Calculated properties

crystal & space group & functional & net magnetization [μB/atom] & experiment \\
\hline
cementite (Fe$_{3}$C) & - & revPBE+D3 & 1.4 & saturation moment per atom 1.2 μB (cementite, 291 K, average per Fe atom at 18 C) \\
Ca$_{2}$Ru$_{3}$Ir$_{2}$B$_{4}$ & Fmmm & r²SCAN & 0.0 & - \\